Ga2B2AsBi3 (C2) by PBEsol → volume of the unit cell 371.3 Å³, number of atoms in the cell 16
AcPa9O20 (P-1) by r2SCAN → volume of the unit cell (Z = 1) 419.4 Å³, volume per atom 13.98 Å³
ordered Ta0.5Nb0.5N (P-6m2) by rev-vdW-DF2 → volume of the unit cell (4 atoms) 43.20 Å³
IrGe (Pnma) by r2SCAN → volume of the unit cell 125.2 Å³, number of atoms in the cell 8, volume per atom 15.65 Å³
Y3Pt2Ni (P4/mmm) by r2SCAN+rVV10 → volume of the unit cell (Z = 1) 121.5 Å³
IrNi5 (P-62m) by r2SCAN → volume of the unit cell (Z = 1) 67.62 Å³
Al4PN3 (P-43m) by RPBE → volume of the unit cell 104.2 Å³, number of atoms in the cell 8
wurtzite InN (P6_3mc) by r2SCAN+rVV10 → volume of the unit cell (Z = 2) 62.09 Å³, volume per atom 15.52 Å³
Ta2CrS6 (P-31m) by rev-vdW-DF2 → volume of the unit cell (Z = 1) 169.4 Å³
Pr3Ga3Ge2O10S3 (P-62c) by optB86b-vdW → volume of the unit cell (Z = 2) 654.8 Å³
FePtNi2 (Cmmm) by PBEsol → volume of the unit cell (Z = 2) 96.00 Å³
stannite Cu2HgGeS4 (I-42m) by PBEsol → volume of the unit cell 312.1 Å³, number of formula units Z 2